{"compound": "La3Mg2Ag4", "space_group": "C2/m", "method": "r2SCAN", "permittivity at 633 nm (ε1)": -11, "permittivity at 633 nm (ε2)": 12}
{"compound": "CuSbSe2", "space_group": "R3m", "method": "r2SCAN+rVV10", "permittivity at 633 nm (ε1)": 6.2, "permittivity at 633 nm (ε2)": 20}
{"compound": "rhombohedral Mg3Cu7Zn2", "space_group": "R-3m, no. 166", "method": "r2SCAN", "permittivity at 633 nm (ε1)": -16, "permittivity at 633 nm (ε2)": 8.5}
{"compound": "InHf4N2S", "space_group": "P-6m2", "method": "r2SCAN", "permittivity at 633 nm (ε1)": 0.90, "permittivity at 633 nm (ε2)": 20}
{"compound": "Mg2Pd9Au", "space_group": "P4/mmm", "method": "r2SCAN", "permittivity at 633 nm (ε1)": -9.6, "permittivity at 633 nm (ε2)": 16}
{"compound": "orthorhombic La2Cu3Ga", "space_group": "Fmmm, no. 69", "method": "r2SCAN", "permittivity at 633 nm (ε1)": -11, "permittivity at 633 nm (ε2)": 9.2}
{"compound": "tetragonal La2Pd3Zn4Ga", "space_group": "P-4m2, no. 115", "method": "r2SCAN", "permittivity at 633 nm (ε1)": -9.2, "permittivity at 633 nm (ε2)": 15}
{"compound": "Nb2CP MAX phase", "method": "r2SCAN", "permittivity at 633 nm (ε1)": -0.03, "permittivity at 633 nm (ε2)": 20}